We ran r²SCAN on CoIr6Ga5 (Immm, orthorhombic) and found that its sizes of spin moments (with spin-orbit coupling, Co) is 2.07 μB, its sizes of spin moments (with spin-orbit coupling, Ir) is 0.11 μB and its net spin moment (with spin-orbit coupling) is 2.62 μB per formula unit. We ran r2SCAN+rVV10 on C12H18Cl4N2 (P-1) and found that its electron density of states mass is 7.9 m_e, its effective density of conduction states at 300 K is 5.5e+20 per cm³, its distance to the next conduction band is 0.00 eV, its hole mass is 5.8 m_e, its hole density of states mass is 7.4 m_e and its effective density of valence states at 300 K is 5.1e+20 per cm³.